First-principles data

CaRhIn4 in Cmcm was studied in r2SCAN, where its average net Bader charge per Ca atom equals 1.38 e, its average net Bader charge per Rh atom equals -1.15 e and its average net Bader charge per In atom equals -0.06 e.